MgPbHgSnTe4 (space group P2/m) by r2SCAN -> unit cell volume (8 atoms) 244.7 Å³, volume per atom 30.59 Å³